crystal & symmetry & theory & transverse sound velocity vt of the polycrystalline aggregate [km/s] & θD^el [K] \\
\hline
GaBPSb & P3m1 & DFT-PBEsol & 3.579 & 441.9 \\
ScInN₂ & P4/mmm & PET-OMAD-S (machine-learned potential) & 4.220 & 609.7 \\
LaSc₃P₄ & Pm3̄m & PET-OMAD-S (machine-learned potential) & 3.198 & 385.9 \\
Rb₃KF₄ & Pm3̄m & PET-OMAD-S (machine-learned potential) & 2.044 & 244.4 \\